First-principles data

According to phonons at Γ and the response to a field (r2SCAN+rVV10), tetragonal AgAuInAlTe₄ (space group I4̄) (temperature: 300, bands: hse06, carriers: electrons, doping: 19) has a relative permittivity εr (static, AMSET input) of 13.6 and an effective polar optical phonon energy ħω_po of 12 meV.